DFT results

At the DFT-PBEsol level, ordered Ge0.5Si3.5C in R3m (-2% biaxial strain in the (0001) plane) shows a (0001) out-of-plane strain of 1.164 %.